HSE06 hybrid DFT gives Zr on Hf's site next to a vacancy of Hf in monoclinic HfO2 (P21/c) (remark: the host may rearrange around Zr_Hf–v_Hf(+1); a lower state of Zr_Hf–v_Hf(+1) may be missing; v_Hf(+1) can rearrange into a lower defect; the host may rearrange around v_Hf(+1); a lower state of v_Hf(+1) may be missing) an association energy (isolated defects minus complex) for Fermi level at the host's own trapped hole's level of 0.03 eV.

r2SCAN meta-GGA predicts that La on Zr's site next to Sc on Zr's site in monoclinic ZrO2 (P21/c) (remark: the host may rearrange around La_Zr–Sc_Zr(0)) has an association energy (isolated defects minus complex) for La(Zr)^0 + Sc(Zr)^0 ⇌ (La(Zr)–Sc(Zr))^0 of 1.00 eV.

r2SCAN meta-GGA gives a substitutional Li impurity at the Ga site next to a substitutional Li impurity at the Ga site in β-gallia (C2/m) an association energy (isolated defects minus complex) for Li(Ga)^0 + Li(Ga)^0 ⇌ (Li(Ga)–Li(Ga))^0 of 1.20 eV, an association energy (isolated defects minus complex) for Li(Ga)^1- + Li(Ga)^0 ⇌ (Li(Ga)–Li(Ga))^1- of 0.91 eV and an association energy (isolated defects minus complex) for Li(Ga)^2- + Li(Ga)^1- ⇌ (Li(Ga)–Li(Ga))^3- of -0.26 eV.

HSE06 hybrid DFT gives a substitutional Sc impurity at the Ga site next to a substitutional C impurity at the N site in wurtzite gallium(III) nitride an association energy (isolated defects minus complex) for Fermi level in the middle of the gap of -0.47 eV, an association energy (isolated defects minus complex) for Fermi level at the conduction band minimum of -0.47 eV and an association energy (isolated defects minus complex) for neutral defects of 0.16 eV.

HSE06 hybrid DFT gives a La vacancy next to a substitutional Si impurity at the La site in hexagonal lanthanum(III) oxide (P-3m1) (remark: Si_La–v_La can rearrange into a lower defect) an association energy (isolated defects minus complex) for Si(La)^1+ + V(La)^3- ⇌ (Si(La)–V(La))^2- of 0.71 eV.

r2SCAN meta-GGA predicts that a substitutional Y impurity at the Zr site next to a substitutional Ga impurity at the Hf site in hafnium zirconate (Pc) (compositionally ordered alloy) (remark: the host may rearrange around Ga_Hf–Y_Zr(+1); the host may rearrange around Ga_Hf(+1)) has an association energy (isolated defects minus complex) for Ga(Hf)^1+ + Y(Zr)^0 ⇌ (Ga(Hf)–Y(Zr))^1+ of 0.77 eV.

HSE06 hybrid DFT predicts that a substitutional Se impurity at the As site next to a substitutional S impurity at the As site in ZB gallium(III) arsenide has an association energy (isolated defects minus complex) for Fermi level at the valence band maximum of -0.28 eV and an association energy (isolated defects minus complex) for Fermi level in the middle of the gap of -0.28 eV.

r2SCAN meta-GGA gives a substitutional Na impurity at the Zn site next to a substitutional Mg impurity at the Zn site in wurtzite zinc(II) oxide (P6_3mc) (remark: a level of Na_Zn may be missing) an association energy (isolated defects minus complex) for Mg(Zn)^0 + Na(Zn)^1- ⇌ (Mg(Zn)–Na(Zn))^1- of -0.01 eV.